r2SCAN+rVV10 with HSE06 band edges gives N on Te's site in ScInTe3 in Cmc21 (site 4a at 0 0.4 0.69, in the growth that favours it most) a defect formation enthalpy with the Fermi energy at midgap of 1.56 eV.